First-principles data

Cd3ZnTe4 (P-43m, cubic), CB electrons by r2SCAN with spin–orbit coupling => thermoelectric power at 600 K and a carrier density of 1e+18 cm⁻³ -290 uV/K, thermoelectric power at 600 K and a carrier density of 1e+19 cm⁻³ -123 uV/K
AgGaSiO4 (I-4, tetragonal), holes in the valence band by HSE06 with spin–orbit coupling => thermoelectric power at 600 K and a carrier density of 1e+18 cm⁻³ 829 uV/K, thermoelectric power at 600 K and a carrier density of 1e+19 cm⁻³ 631 uV/K, thermoelectric power at 600 K and a carrier density of 1e+20 cm⁻³ 433 uV/K, thermoelectric power at 600 K and a carrier density of 1e+21 cm⁻³ 234 uV/K